DFT results

1. HfGe (space group Cmcm): hybrid DFT (HSE06) cell volume V (Z = 4) 145.3 Å³, volume per atom 18.16 Å³
2. C$_{18}$H$_{10}$Cl$_2$N$_2$O$_4$ (space group P2$_1$/c, #14): r²SCAN+D3(BJ) cell volume V 721.6 Å³, number of formula units Z 2